First-principles data

crystal & symmetry & method & result \\
\hline
GePdNi2Si4 & #6 & PBE & conventional cell volume 121.0 Å³; number of formula units Z 1 \\
ZnHgS2 & #11 & rev-vdW-DF2 & volume of the unit cell 188.7 Å³; number of formula units Z 2; volume per atom 23.59 Å³ \\